Nd2Co2Al (Immm) was studied in PBEsol (remark: doubtful), where its M_tot per f.u. equals 6.03 μ_B.
Within r2SCAN, VRh2Cu (P4/mmm) is found to have a M_tot per f.u. of 0.00 μ_B.
Within r2SCAN, Hf2S (P63/mmc) is found to have a M_tot per f.u. of 0.00 μ_B.
Within r²SCAN+U, FeGa3O6 (Cm) is found to have a M_tot per f.u. of 0.00 μ_B.
Within r2SCAN, NiPt5Sb (P4/mmm) is found to have a M_tot per f.u. of 0.00 μ_B.
AgBiI4 (Imma) was studied in r2SCAN, where its M_tot per f.u. equals 0.00 μ_B.
Within r2SCAN, KNb3S6 (P6322) is found to have a M_tot per f.u. of 0.72 μ_B.
Within r²SCAN+U, Li5Cu2Fe5O12 (C2) is found to have a M_tot per f.u. of 0.00 μ_B.
Ni2NbAl (Fm-3m) was studied in r2SCAN, where its M_tot per f.u. equals 0.00 μ_B.
RbCu4Se3 (P4/mmm) was studied in PBEsol, where its M_tot per f.u. equals 0.00 μ_B.
EuCo2Ge2 (I4/mmm) was studied in PBEsol+U, where its M_tot per f.u. equals 7.08 μ_B.
CuHgZn14 (P-6m2) was studied in r²SCAN+rVV10, where its M_tot per f.u. equals 0.00 μ_B.
V3WS8 (Imm2) was studied in LDA (remark: another spin order may be lower), where its M_tot per f.u. equals 0.99 μ_B.
HfZr3Co4Pt4In4 (P-43m) was studied in HSE06 (remark: another spin order may be lower), where its M_tot per f.u. equals 7.90 μ_B.
Within r2SCAN, Ti5Mn3Co2 (R-3m) is found to have a M_tot per f.u. of 0.00 μ_B.
Cr2MnSbO6 (R3) was studied in PBE+U (remark: another spin order may be lower), where its M_tot per f.u. equals 10.05 μ_B.
Within r2SCAN, Ag12RuO4(PO4)3 (F222) is found to have a M_tot per f.u. of 3.00 μ_B.
Within HSEsol, Cu5Co6Ga (Cmmm) (remark: doubtful: it relaxed to a cell whose proportions differ from the given one's by over 8%; another spin order may be lower) is found to have a M_tot per f.u. of 11.96 μ_B.
Ca35NbN12Te18 (P1) was studied in r²SCAN+rVV10 (remark: the magnetic order is undecided), where its M_tot per f.u. equals 3.00 μ_B.
Within r2SCAN, AgLiMnS2 (I-4m2) (remark: not the ground state) is found to have a M_tot per f.u. of 4.94 μ_B.
Within revTPSS, Fe4N (P-43m) (remark: another spin order may be lower) is found to have a M_tot per f.u. of 9.19 μ_B.
Na2CuP (Cmcm) was studied in PBE, where its M_tot per f.u. equals 0.00 μ_B.
Within HLE17, GdSbO4 (P2/c) (remark: another spin order may be lower) is found to have a M_tot per f.u. of 7.00 μ_B.
Within LDA, GaSn2Bi (I-42d) is found to have a M_tot per f.u. of 0.00 μ_B.